{"compound": "Ti2Ag3 intermetallic", "space_group": "P4/nmm, No. 129", "method": "r2SCAN meta-GGA", "permittivity at 633 nm (ε1)": -3.1, "permittivity at 633 nm (ε2)": 21}
{"compound": "Sc4AlN2S", "space_group": "P-6m2, No. 187", "method": "r2SCAN meta-GGA", "permittivity at 633 nm (ε1)": 4.9, "permittivity at 633 nm (ε2)": 10}